Calculated properties

Task: estimate the DFT (r2SCAN) result for Fe<sub>2</sub>YSi<sub>2</sub> (No. 139).
Answer: unit cell volume 156.0 Å³, number of formula units Z 2 and volume per atom 15.60 Å³

Q: What does MACE-MPA-0+D3(BJ) (machine-learned potential) give for Li<sub>6</sub>AsPO<sub>8</sub> (No. 6)?
A: The unit cell volume (16 atoms) is 162.4 Å³ and the volume per atom is 10.15 Å³.

Q: What does DFT (r2SCAN) give for BaTe<sub>2</sub>O<sub>6</sub> (No. 63)?
A: The unit cell volume (Z = 4) is 530.6 Å³ and the volume per atom is 14.74 Å³.

Q: What does SevenNet-0 (machine-learned potential) give for SnBaCO (No. 156)?
A: The unit cell volume is 81.37 Å³, the number of atoms in the cell is 4 and the volume per atom is 20.34 Å³.